Computed values

formula  symmetry  case  method  lowest q = 0 optical phonon frequency ν_opt (minus sign if imaginary) [cm-1]
Ta6C5  C2/m  ε_biax = -2% in the (001) plane  r2SCAN  121.8